When ScCs3Br6 (C2/c) is calculated with r²SCAN+rVV10, the hole self-trapping energy is 0.74 eV and the depth of the self-trapped hole's level is 2.16 eV.

When ZnSO4 (Pnma) is calculated with r²SCAN+rVV10, the hole self-trapping energy is 0.84 eV and the depth of the self-trapped hole's level is 2.51 eV.

We ran r2SCAN on BaZnC2O6 (R-3) and found that its hole self-trapping energy is 1.12 eV and its depth of the self-trapped hole's level is 2.53 eV.

We ran r²SCAN+rVV10 on MgCaCs2Cl6 (Fm-3m) and found that its hole self-trapping energy is 0.72 eV and its depth of the self-trapped hole's level is 2.32 eV.

When V2TlNaK2O6F2 (P-3m1) is calculated with r2SCAN, the hole self-trapping energy is 1.07 eV and the depth of the self-trapped hole's level is 2.52 eV.

When cubic perovskite PaRbO3 is calculated with r2SCAN (remark: no self-trapped carrier was found), the hole self-trapping energy is 0.00 eV.

When perovskite MgKF3 is calculated with r2SCAN, the hole self-trapping energy is 1.34 eV and the depth of the self-trapped hole's level is 4.05 eV.

We ran r2SCAN on orthorhombic MgSiO3 perovskite and found that its hole self-trapping energy is 0.85 eV and its depth of the self-trapped hole's level is 2.35 eV.

We ran r2SCAN on MgSO4·H2O (C2/c) and found that its hole self-trapping energy is 0.90 eV and its depth of the self-trapped hole's level is 2.27 eV.

We ran r2SCAN on Be2CuO2F (P6_3/mmc) (remark: no self-trapped carrier was found) and found that its hole self-trapping energy is 0.00 eV.

We ran r2SCAN on alpha-Ca2P2O7 and found that its hole self-trapping energy is 1.12 eV and its depth of the self-trapped hole's level is 2.66 eV.

When NbNaF6 (R-3) is calculated with r2SCAN, the hole self-trapping energy is 2.23 eV and the depth of the self-trapped hole's level is 4.97 eV.

When AlPbF5 (P2/c) is calculated with r2SCAN, the hole self-trapping energy is 1.20 eV and the depth of the self-trapped hole's level is 3.78 eV.